[DFT (r2SCAN)] YRhAl5 (P4/mmm): average net Bader charge per Y atom = 1.32 e, average net Bader charge per Rh atom = -4.43 e, average net Bader charge per Al atom = 0.62 e
[DFT (r2SCAN)] Nb3CuAl3Si2 (P-62m, no. 189): average net Bader charge per Nb atom = 0.71 e, average net Bader charge per Cu atom = -2.66 e, average net Bader charge per Al atom = 1.63 e, average net Bader charge per Si atom = -2.18 e
[DFT (r2SCAN)] ScZrCu (C2/m, no. 12): average net Bader charge per Sc atom = 1.22 e, average net Bader charge per Zr atom = 0.20 e, average net Bader charge per Cu atom = -1.42 e
[r²SCAN+rVV10] Rb3Ac2USe6 (C2/m, no. 12): average net Bader charge per Rb atom = 0.79 e, average net Bader charge per Ac atom = 2.00 e, average net Bader charge per U atom = 1.86 e, average net Bader charge per Se atom = -1.37 e